Simulation summary

| compound | symmetry | system | method | result |
|---|---|---|---|---|
| 2H delafossite AgCoO2 | - | (10-11) slab, terminated by half a layer of Co over O | r2SCAN+U | surface energy σ 1.7 J/m^2 |
| HfTaMn2Ir2Al2 | #115 | - | DFT (r2SCAN) | V_zz(Ta) -1.12 ×10²¹ V/m² |